We ran r2SCAN meta-GGA on Co<sub>13</sub>Ga<sub>3</sub> in Amm2, no. 38 and found that its minimum Co–Co interatomic distance is 2.45 angstrom and its minimum cobalt–gallium bond distance d<sub>min</sub> is 2.46 angstrom. We ran r2SCAN+U on CuMgCoF<sub>6</sub> in C2/c, no. 15 and found that its N<sub>v</sub> at 300 K is 5.9e+20 per cm³, its separation of the two highest valence bands in the VBM spin channel is 0.00 eV and its ΔE to VB top of opposite spin is 0.27 eV. We ran r2SCAN+D4 on Na4UO5 in I4/m and found that its average volume per atom is 12.8 Å³/atom. When Ba<sub>3</sub>Sc<sub>2</sub>O<sub>5</sub>S in P4/mmm, no. 123 (for T = 600 K) is calculated with r2SCAN meta-GGA, the lattice thermal conductivity κ<sub>L</sub> of an individual 100 nm crystallite along the a axis is 2.1 W/(m K), the grain-interior phonon thermal conductivity parallel to b at 100 nm grain size is 2.1 W/(m K) and the grain-interior phonon thermal conductivity parallel to c at 100 nm grain size is 0.89 W/(m K). We ran r2SCAN meta-GGA on Sr<sub>5</sub>Ag<sub>2</sub>O<sub>8</sub> in I4/mmm, no. 139 (for T = 300 K) and found that its lattice contribution to the thermal conductivity parallel to a is 4.3 W/(m K), its lattice contribution to the b-axis thermal conductivity is 4.3 W/(m K) and its lattice thermal conductivity along the c axis is 5.0 W/(m K). We ran r2SCAN meta-GGA on Hf6Sn2Si in P-62m and found that its bulk modulus is 129 GPa. When double perovskite La<sub>2</sub>NiIrO<sub>6</sub> is calculated with r2SCAN+U, the calculated energy gap is 0.13 eV. When SmRuGe in P4/nmm, no. 129 is calculated with r2SCAN meta-GGA (remark: 4f levels left out), the calculated energy gap is 0.00 eV. We ran HSE06 hybrid DFT on interstitial Al in InAl2Sb3 in Cc (remark: further charges may be stable) and found that its transition level ε(2+/1+) measured from the VBM is 0.44 eV, its transition level ε(2+/1+) measured down from the CBM is 1.18 eV, its transition level ε(1+/0) measured from the VBM is 1.61 eV and its transition level ε(1+/0) measured down from the CBM is 0.01 eV. We ran r2SCAN+rVV10 on C<sub>10</sub>H<sub>4</sub>O<sub>9</sub>Sr<sub>2</sub> in C2/c, no. 15 and found that its rate of change of the band gap with pressure is -32.5 meV/GPa, its calculated volumetric deformation potential of the energy gap is 1.59 eV, its calculated volume deformation potential of the minimum direct band gap is 1.54 eV and its bulk modulus B is 48.8 GPa. When PtSSe on WSeS is calculated with r2SCAN+rVV10 with HSE06 band edges (remark: this method failed a lab check: barrier for holes), the VBM of WSeS relative to PtSSe is 0.119 eV. When PtAsP in P2<sub>1</sub>3, no. 198 is calculated with r2SCAN meta-GGA, the elastic constant C<sub>11</sub> is 381 GPa, the elastic constant C<sub>12</sub> is 66.5 GPa and the elastic constant C<sub>44</sub> is 93.0 GPa. When CsTi2Cl7 in P2/c (at 300 K) is calculated with r2SCAN+U+rVV10, the cubic force at classical thermal amplitudes (% of harmonic) is 21, the 4ph percentage of the scattering rate of heat-carrying modes is 13 and the percentage of lattice thermal conductivity from wave-like tunnelling is 17. When CaRh<sub>2</sub>B<sub>2</sub>N in I4/mmm, no. 139 is calculated with r2SCAN meta-GGA (remark: metallic, and in good metals electrons carry most of the heat), the B/G is 2.74, the longitudinal sound velocity is 6.72 km s⁻¹, the v<sub>t</sub> is 3.33 km s⁻¹, the v<sub>m</sub> is 3.74 km s⁻¹, the θ<sub>Debye</sub> is 486 K and the minimum phonon thermal conductivity is 1.4 W/(m K). When a bismuth-for-tungsten substitution (site 5 of 6) in Ta<sub>3</sub>W<sub>12</sub>Mo in C2/m, no. 12 (1-in-36 replacement) is calculated with r2SCAN meta-GGA, the mean density of states in a window of roughly ±0.4 eV centred on E<sub>F</sub> is 0.386 states/eV per atom. When the (11-1) surface of monoclinic MoO2 in P21/c (ending in O over O and Mo4O4) is calculated with r2SCAN meta-GGA, the surface relaxation Δz of the outer O atoms (relative to the slab center, outward positive) is -0.21 angstrom.